BaSr2NiS2O2 (space group P1)
functional: DFT-PBEsol
average distance between each S atom and its closest neighbour: 2.486 Å